Computed values

r2SCAN+rVV10 gives a self-trapped hole in Rb2(OH)Br [P21/m] a self-trapping energy E$_{ST}$ of 0.91 eV, a level energy relative to the VBM (E − E$_{VBM}$) of 2.01 eV, an energy cost of the lattice distortion of 1.10 eV and an activation energy for hopping of 0.33 eV.

DFT-r2SCAN gives electron self-trapping in Ta$_2$O$_3$(TeO$_3$)$_2$ [P2$_1$/c] a self-trapping energy E$_{ST}$ of 0.43 eV, a trap level below the conduction band edge of 2.08 eV, an energy cost of the lattice distortion of 1.65 eV and an activation energy for hopping of 0.33 eV.

r2SCAN+rVV10 predicts that a self-trapped hole (STH) in BaAl$_2$Te$_4$ [P4/nbm] (remark: no self-trapped carrier was found) has a self-trapping energy E$_{ST}$ of 0.00 eV.

DFT-r2SCAN predicts that a self-trapped electron in B [Pnnm] (remark: no self-trapped carrier was found) has a self-trapping energy E$_{ST}$ of 0.00 eV.

DFT-r2SCAN predicts that electron self-trapping in Cu$_2$GaAlSe$_2$S$_2$ [C2] (remark: no self-trapped carrier was found) has a self-trapping energy E$_{ST}$ of 0.00 eV.

DFT-r2SCAN predicts that electron self-trapping in wurtzite-derived Mg$_2$SbN$_3$ [Cmc2$_1$] (remark: no self-trapped carrier was found) has a self-trapping energy E$_{ST}$ of 0.00 eV.

DFT-r2SCAN gives a self-trapped hole in BaCu2O2 [I41/amd] (remark: no self-trapped carrier was found) a self-trapping energy E$_{ST}$ of 0.00 eV.

DFT-r2SCAN gives electron self-trapping in Fr$_2$ZrW$_3$O$_{12}$ [C2] a self-trapping energy E$_{ST}$ of 0.53 eV, a trap level below the conduction band edge of 1.30 eV, an energy cost of the lattice distortion of 0.77 eV and an activation energy for hopping of 0.08 eV.

r2SCAN+rVV10 predicts that electron self-trapping in Sn$_2$P$_2$Se$_6$ [P2$_1$/c] (remark: no self-trapped carrier was found) has a self-trapping energy E$_{ST}$ of 0.00 eV.

DFT-r2SCAN predicts that a self-trapped hole (STH) in HgRh$_2$Se$_4$ [Fd$\bar{3}$m] (remark: no self-trapped carrier was found) has a self-trapping energy E$_{ST}$ of 0.00 eV.

DFT-r2SCAN gives a self-trapped hole (STH) in Pb$_4$Zr$_3$TiO$_{12}$ [P1] a self-trapping energy E$_{ST}$ of 0.26 eV, a level energy relative to the VBM (E − E$_{VBM}$) of 1.07 eV and an energy cost of the lattice distortion of 0.81 eV.

DFT-r2SCAN gives electron self-trapping in orthorhombic Ba$_2$In$_2$O$_5$ (remark: no self-trapped carrier was found) a self-trapping energy E$_{ST}$ of 0.00 eV.

DFT-r2SCAN predicts that a self-trapped hole in scheelite-type YVO4 [I41/a] has a self-trapping energy E$_{ST}$ of 0.31 eV, a level energy relative to the VBM (E − E$_{VBM}$) of 1.10 eV, an energy cost of the lattice distortion of 0.79 eV and an activation energy for hopping of 0.05 eV.

DFT-r2SCAN gives a self-trapped hole (STH) in ordered In$_{0.5}$Al$_{0.5}$P [P$\bar{4}$m2] (remark: no self-trapped carrier was found) a self-trapping energy E$_{ST}$ of 0.00 eV.

DFT-r2SCAN predicts that electron self-trapping in wolframite InTaO$_4$ has a self-trapping energy E$_{ST}$ of 0.04 eV, a trap level below the conduction band edge of 0.67 eV and an energy cost of the lattice distortion of 0.63 eV.

DFT-r2SCAN gives a self-trapped electron in Tm6UO12 [R-3] a self-trapping energy E$_{ST}$ of 0.74 eV, a trap level below the conduction band edge of 1.43 eV and an energy cost of the lattice distortion of 0.69 eV.

DFT-r2SCAN predicts that a self-trapped hole (STH) in sulvanite Cu$_3$VS$_4$ (remark: no self-trapped carrier was found) has a self-trapping energy E$_{ST}$ of 0.00 eV.

r2SCAN+rVV10 gives a self-trapped electron in GaAl2Sb3 [Cc] (remark: no self-trapped carrier was found) a self-trapping energy E$_{ST}$ of 0.00 eV.

DFT-r2SCAN predicts that a self-trapped electron in Cu2CdSnSe2S2 [Fmm2] (remark: no self-trapped carrier was found) has a self-trapping energy E$_{ST}$ of 0.00 eV.

DFT-r2SCAN gives a self-trapped hole in rock-salt CaO [Fm-3m] a self-trapping energy E$_{ST}$ of 0.18 eV, a level energy relative to the VBM (E − E$_{VBM}$) of 1.09 eV and an energy cost of the lattice distortion of 0.91 eV.

DFT-r2SCAN gives electron self-trapping in BaTi$_2$F$_{10}$ [C2/c] a self-trapping energy E$_{ST}$ of 1.13 eV, a trap level below the conduction band edge of 2.46 eV, an energy cost of the lattice distortion of 1.33 eV and an activation energy for hopping of 0.31 eV.

r2SCAN+rVV10 predicts that electron self-trapping in HgCd$_2$Te$_2$Se [Cmc2$_1$] (remark: no self-trapped carrier was found) has a self-trapping energy E$_{ST}$ of 0.00 eV.

DFT-r2SCAN predicts that a self-trapped hole in RbH2PO2 [Pnma] has a self-trapping energy E$_{ST}$ of 0.76 eV, a level energy relative to the VBM (E − E$_{VBM}$) of 2.22 eV and an energy cost of the lattice distortion of 1.46 eV.

DFT-r2SCAN gives electron self-trapping in HoAl$_3$(BO$_3$)$_4$ [R32] a self-trapping energy E$_{ST}$ of 1.22 eV, a trap level below the conduction band edge of 3.70 eV and an energy cost of the lattice distortion of 2.48 eV.

r2SCAN+rVV10 gives electron self-trapping in SbSiTe₃ [R3̄, no. 148] (remark: no self-trapped carrier was found) a self-trapping energy E$_{ST}$ of 0.00 eV.

DFT-r2SCAN predicts that a self-trapped hole (STH) in LiTaO$_3$ [Pnma] has a self-trapping energy E$_{ST}$ of 0.63 eV, a level energy relative to the VBM (E − E$_{VBM}$) of 1.85 eV and an energy cost of the lattice distortion of 1.22 eV.

DFT-r2SCAN predicts that electron self-trapping in BaAg$_2$S$_2$ [P$\bar{3}$m1] (remark: no self-trapped carrier was found) has a self-trapping energy E$_{ST}$ of 0.00 eV.

DFT-r2SCAN predicts that a self-trapped hole (STH) in SrTiN$_2$ [P4/nmm] (remark: no self-trapped carrier was found) has a self-trapping energy E$_{ST}$ of 0.00 eV.

DFT-r2SCAN predicts that electron self-trapping in monoclinic HfO$_2$ [P2$_1$/c] has a self-trapping energy E$_{ST}$ of 0.08 eV, a trap level below the conduction band edge of 0.77 eV and an energy cost of the lattice distortion of 0.69 eV.

r2SCAN+rVV10 gives a self-trapped hole (STH) in ordered GeTe$_{0.5}$Se$_{0.5}$ [R3m] (remark: no self-trapped carrier was found) a self-trapping energy E$_{ST}$ of 0.00 eV.

DFT-r2SCAN predicts that a self-trapped electron in Ba8Al10O5(BO3)12 [P-1] has a self-trapping energy E$_{ST}$ of 0.33 eV, a trap level below the conduction band edge of 2.52 eV and an energy cost of the lattice distortion of 2.19 eV.